DFT results

* FeRh<sub>3</sub>Bi<sub>12</sub> in R-3, double counting: fixed, kelvin: 600: PBEsol+DMFT at 600 K with a fixed double counting spectral weight on magnetic ions normalised to the total at the poorer edge of the DMFT energy gap, assigned 0 if there is no gap or a broad band sets it 0.00 %
* Fe2Co3Al in Cmmm: r2SCAN+DMFT at 600 K with a fixed double counting spectral weight on magnetic ions normalised to the total at the poorer edge of the DMFT energy gap, assigned 0 if there is no gap or a broad band sets it 0.00 %
* CrTiN in P4/nmm, double counting: fixed, bands: pbesol, kelvin: 600: PBEsol+DMFT at 600 K with a fixed double counting spectral weight on magnetic ions normalised to the total at the poorer edge of the DMFT energy gap, assigned 0 if there is no gap or a broad band sets it 0.00 %
* antiperovskite Co<sub>3</sub>CuN, double counting: fixed, bands: pbesol, kelvin: 600: PBEsol+DMFT at 600 K with no U on the anions and a fixed double counting spectral weight on magnetic ions normalised to the total at the poorer edge of the DMFT energy gap, assigned 0 if there is no gap or a broad band sets it 0.00 %